* CoAl (space group R-3m): GGA-PBE cell volume V (hexagonal axes, Z = 6) 155.6 Å³
* cubic Zn8SeS6O (space group F-43m): GGA-PBEsol cell volume V (Z = 4) 1188 Å³
* trigonal ordered ScIn0.5Ga0.5O3 (space group P-3m1): MACE-MPA-0+D3(BJ) (machine-learned potential) cell volume V 123.6 Å³, number of atoms in the cell 10
* hexagonal NbAuAl (space group P63/mmc): HSE cell volume V 99.70 Å³, number of formula units Z 2
* rhombohedral Cs5CuBi2 (space group R-3m): r²SCAN cell volume V (hexagonal axes) 1125 Å³, number of formula units Z 3
* rhombohedral GeSb2Se4 (space group R3m): rev-vdW-DF2 cell volume V (hexagonal axes, 21 atoms) 545.4 Å³, volume per atom 25.97 Å³
* trigonal Cu2FeAlO4 (space group P-31m): rigid-ion Morse (force field) cell volume V (Z = 3) 250.0 Å³
* orthorhombic MgFeCl4 (space group Fdd2): r2SCAN+U cell volume V (48 atoms) 1029 Å³, volume per atom 21.44 Å³
* Mg2Cd2S3Se (space group Pmm2): WC cell volume V 195.0 Å³, number of formula units Z 1
* tetragonal KAlTe2 (space group I4/mcm): HSE cell volume V (16 atoms) 525.8 Å³
* tetragonal TiNiPt6 (space group P4/mmm): r²SCAN cell volume V 117.5 Å³, number of atoms in the cell 8
* tetragonal Co2CrS4 (space group P-42m): rVV10 cell volume V (7 atoms) 133.0 Å³, volume per atom 18.99 Å³
* tetragonal Y2RuSn (space group P4/mmm): r²SCAN cell volume V 93.48 Å³, number of atoms in the cell 4, volume per atom 23.37 Å³
* rhombohedral La3Zn3Si2Ge (space group R32): GGA-PBEsol cell volume V (hexagonal axes) 593.6 Å³, number of atoms in the cell 27, volume per atom 21.99 Å³
* AuCdCuZn (space group F-43m): LDA cell volume V 235.5 Å³, number of formula units Z 4, volume per atom 14.72 Å³
* tetragonal tantalum tetratelluride (space group P4/mcc): GGA-PBE cell volume V 310.6 Å³, number of formula units Z 2
* monoclinic KCaWReO8 (space group P2/c): r²SCAN cell volume V 700.3 Å³, number of formula units Z 4
* cubic Ni2Zn3Si (space group Fd-3m): GGA-PBE cell volume V (Z = 16) 1237 Å³
* BeGa2SiN4 (space group I-42m): r²SCAN cell volume V (16 atoms) 157.0 Å³
* tetragonal Ba3La8CdSe16 (space group P-4): r2SCAN+rVV10 cell volume V (Z = 1) 779.5 Å³
* tetragonal Ca2AlNbO6 (space group I4/m): r2SCANh cell volume V 220.4 Å³, number of formula units Z 2
* tetragonal Ti2GeO6 (space group P42/mnm): r²SCAN cell volume V (18 atoms) 181.3 Å³
* V2SeP (space group P-6m2): GGA-PBEsol cell volume V (4 atoms) 55.65 Å³
* cubic Ti3InB (space group Pm-3m): LDA cell volume V 76.63 Å³, number of formula units Z 1, volume per atom 15.33 Å³